crystal & symmetry & theory & remark & Curie–Weiss θ [K] & experiment \\
\hline
TlSrFeCl5 & C2/c, monoclinic & r2SCAN+U+rVV10 & - & -0.94 & - \\
FeTiSbO6 & P-31c & r2SCAN+U & - & -63 & - \\
CsFeInF6 & C2, monoclinic & r2SCAN+U & - & -0.43 & - \\
TlMnInCl4 & P21/m, monoclinic & r2SCAN+U+rVV10 & - & -5.0 & - \\
α-Na2CuP2O7 & - & r2SCAN+U & - & -0.64 & - \\
Zn2FeRh3O8 & R-3m, rhombohedral & r2SCAN+U & - & -40 & - \\
Ta2Fe & P-3m1, trigonal & r²SCAN & With all its spins parallel, the crystal lies 11 meV per spin above this order in r2SCAN, which is far more than in the model. So its spins don't follow the model, and none of these values can be relied on & 524 & - \\
Co2Mn3O8 & Pmn21 & r²SCAN & - & -305 & - \\
V7S8 & P3121 & r²SCAN & - & -609 & - \\
BaCrV2O8 & P-3m1 & r2SCAN+U & - & -22 & - \\
NaFeV2O7 & C2, monoclinic & r2SCAN+U & - & -34 & - \\
VIrPt2 & Ama2, orthorhombic & r²SCAN & - & 135 & - \\
CsCrP2OS6 & C2, monoclinic & r2SCAN+rVV10 & - & 12 & - \\
VOF2 & P1, triclinic & r2SCAN+U & - & 47 & - \\
Lu2Co(SO4)2(TeO3)2 & P-1, triclinic & r2SCAN+U & - & -2.6 & - \\
CaNiF4 & C2/c, monoclinic & r2SCAN+U & - & 2.6 & - \\
Ac2BiIrO8 & P-1, triclinic & r²SCAN & - & -29 & - \\
CuMnRhO6 & C2/c & r²SCAN & - & -244 & - \\
TlCu5V3O13 & P-1, triclinic & r2SCAN+U & - & -26 & - \\
RbBiMnTe3 & P21/m, monoclinic & r²SCAN & - & -714 & - \\
CdMn3Br8 & R-3m, rhombohedral & r2SCAN+U+rVV10 & - & 3.4 & - \\
Li3Ni3IO8 & R-3m, rhombohedral & r2SCAN+U & - & 27 & - \\
AgMn(SO4)2 & C2/m, monoclinic & r2SCAN+U & - & -5.2 & - \\
NiS2O6F2 & P-3, trigonal & r2SCAN+U+rVV10 & - & 4.7 & - \\
V3AuC & Pm-3m, cubic & r²SCAN & - & -217 & - \\
CsNiI3 & P63/mmc & r2SCAN+U+rVV10 & - & -63 & Curie-Weiss temperature -250 K (Curie-Weiss fit above 190 K, magnetic susceptibility) \\
monoclinic CrCl3 & - & r2SCAN+U+rVV10 & - & 60 & CrCl3 (phase not stated): Curie-Weiss temperature 31 K \\
Y2CoRuSi2 & P-4m2, tetragonal & r²SCAN & - & -9.9 & - \\
Rb2NaNiF6 & I4/mmm, tetragonal & r2SCAN+U & - & 1.1 & - \\
Li6Gd(BO3)3 & P21/c, monoclinic & r²SCAN & - & -1.8 & - \\
ordered K1.5Na0.5OsO4 & P-3m1, trigonal & r²SCAN & - & -39 & - \\
defect pyrochlore CsFe2F6 & Pnma, orthorhombic & r2SCAN+U & - & -199 & - \\